Crystal, Symmetry, Theory, Result
Y2Hf2Co3, R-3m, r2SCAN meta-GGA, "volume of the unit cell (hexagonal axes, Z = 3) 410.0 Å³"
Zn3Cr2O8, Cmce, r²SCAN+U, volume of the unit cell (Z = 4) 566.8 Å³
Zr3SiO8, P2/m, DFT (PBEsol), volume of the unit cell (Z = 1) 137.6 Å³; volume per atom 11.47 Å³
CaAg5, P6/mmm, AM05, volume of the unit cell (Z = 1) 123.0 Å³; volume per atom 20.50 Å³
PdAuSnSb, P3m1, WC, volume of the unit cell 87.28 Å³; number of formula units Z 1
CaAg2S2, P-3m1, r2SCAN meta-GGA, volume of the unit cell (Z = 1) 103.7 Å³
DyPd2Pb, Fm-3m, r2SCAN meta-GGA, volume of the unit cell 318.7 Å³; number of formula units Z 4; volume per atom 19.92 Å³
Sr4Mg2Sb3As, Cm, mBEEF, volume of the unit cell 664.6 Å³; number of formula units Z 2; volume per atom 33.23 Å³
Co3Au, Pm-3m, EAM (force field), volume of the unit cell 50.45 Å³; number of atoms in the cell 4; volume per atom 12.61 Å³
MoWTe4, P-3m1, rev-vdW-DF2, volume of the unit cell 304.9 Å³; number of formula units Z 2
Sc2RuAlO6, R-3, MACE-MPA-0 (machine-learned potential), volume of the unit cell (hexagonal axes) 322.0 Å³; number of formula units Z 3; volume per atom 10.73 Å³
ruthenium dioxide, I41/amd, DFT (PBEsol), volume of the unit cell (Z = 4) 142.1 Å³
rock-salt GaAs, Fm-3m, MACE-MPA-0 (machine-learned potential), volume of the unit cell (8 atoms) 151.6 Å³
trizinc diantimonide, Pn-3m, DFT (PBE), volume of the unit cell 261.4 Å³; number of atoms in the cell 10
BaAlBO4, P21/c, r2SCAN meta-GGA, volume of the unit cell 352.2 Å³; number of formula units Z 4
ordered AgCd0.5Zn1.5GaS4, P1, r2SCAN meta-GGA, volume of the unit cell 339.7 Å³; number of atoms in the cell 16